Crystal & Symmetry & System & Theory & Result \\
\hline
orthorhombic SnBa3P3 & No. 62 & 119Sn nuclear gamma resonance (NGR) spectrum & r2SCAN+rVV10 & Sn Mössbauer isomer shift with respect to CaSnO3 or SnO2 2.07 mm/s; quadrupolar splitting for Sn 0.85 mm/s; tin electric field gradient (V_zz) -9.98 ×10²¹ V/m²; asymmetry parameter of the electric field gradient at Sn 0.37 \\
cubic Sn6Rh7Hf4 & No. 229 & 119Sn nuclear gamma resonance (NGR) spectrum & DFT (r2SCAN) & Sn Mössbauer isomer shift with respect to CaSnO3 or SnO2 1.51 mm/s; quadrupolar splitting for Sn -0.29 mm/s; tin electric field gradient (V_zz) 3.51 ×10²¹ V/m²; asymmetry parameter of the electric field gradient at Sn 0.00 \\
orthorhombic SnY3S2 & No. 71 & 119Sn nuclear gamma resonance (NGR) spectrum & DFT (r2SCAN) & Sn Mössbauer isomer shift with respect to CaSnO3 or SnO2 1.90 mm/s; quadrupolar splitting for Sn -0.15 mm/s; tin electric field gradient (V_zz) 1.60 ×10²¹ V/m²; asymmetry parameter of the electric field gradient at Sn 0.95 \\
tetragonal SnZn4La5 & No. 123 & 119Sn nuclear gamma resonance (NGR) spectrum & DFT (r2SCAN) & Sn Mössbauer isomer shift with respect to CaSnO3 or SnO2 2.14 mm/s; quadrupolar splitting for Sn 1.19 mm/s; tin electric field gradient (V_zz) -14.4 ×10²¹ V/m²; asymmetry parameter of the electric field gradient at Sn 0.00 \\
AgSnO(PO4) & C2/c & 119Sn Mössbauer spectrum & DFT (r2SCAN) & Sn Mössbauer isomer shift with respect to CaSnO3 or SnO2 0.02 mm/s; quadrupolar splitting for Sn 2.01 mm/s; tin electric field gradient (V_zz) -23.6 ×10²¹ V/m²; asymmetry parameter of the electric field gradient at Sn 0.42 \\
tetragonal SnPd4SrP2 & No. 123 & 119Sn nuclear gamma resonance (NGR) spectrum & DFT (r2SCAN) & Sn Mössbauer isomer shift with respect to CaSnO3 or SnO2 1.72 mm/s; quadrupolar splitting for Sn -0.09 mm/s; tin electric field gradient (V_zz) 1.08 ×10²¹ V/m²; asymmetry parameter of the electric field gradient at Sn 0.00 \\
orthorhombic SnEu2S4 & No. 55 & 119Sn nuclear gamma resonance (NGR) spectrum & r2SCAN+rVV10 & Sn Mössbauer isomer shift with respect to CaSnO3 or SnO2 1.91 mm/s; quadrupolar splitting for Sn 0.88 mm/s; tin electric field gradient (V_zz) -10.4 ×10²¹ V/m²; asymmetry parameter of the electric field gradient at Sn 0.31 \\
orthorhombic SnZn3Sr2 & No. 69 & 119Sn nuclear gamma resonance (NGR) spectrum & DFT (r2SCAN) & Sn Mössbauer isomer shift with respect to CaSnO3 or SnO2 1.91 mm/s; quadrupolar splitting for Sn 0.03 mm/s \\
hexagonal Sn2RuTi6 & No. 189 & 119Sn nuclear gamma resonance (NGR) spectrum & DFT (r2SCAN) & Sn Mössbauer isomer shift with respect to CaSnO3 or SnO2 1.72 mm/s; quadrupolar splitting for Sn -1.59 mm/s; tin electric field gradient (V_zz) 19.1 ×10²¹ V/m²; asymmetry parameter of the electric field gradient at Sn 0.00 \\
rhombohedral BiSnSb2 & No. 166 & 119Sn nuclear gamma resonance (NGR) spectrum & r2SCAN+rVV10 & Sn Mössbauer isomer shift with respect to CaSnO3 or SnO2 2.50 mm/s; quadrupolar splitting for Sn -0.04 mm/s; tin electric field gradient (V_zz) 0.44 ×10²¹ V/m²; asymmetry parameter of the electric field gradient at Sn 0.00 \\
TiSnF6 & C2/c & 119Sn Mössbauer spectrum & DFT (r2SCAN) & Sn Mössbauer isomer shift with respect to CaSnO3 or SnO2 4.09 mm/s; quadrupolar splitting for Sn 0.99 mm/s; tin electric field gradient (V_zz) -11.9 ×10²¹ V/m²; asymmetry parameter of the electric field gradient at Sn 0.10 \\
hexagonal SnPtSr & No. 189 & 119Sn nuclear gamma resonance (NGR) spectrum & DFT (r2SCAN) & Sn Mössbauer isomer shift with respect to CaSnO3 or SnO2 1.93 mm/s; quadrupolar splitting for Sn -0.66 mm/s; tin electric field gradient (V_zz) 7.32 ×10²¹ V/m²; asymmetry parameter of the electric field gradient at Sn 0.76 \\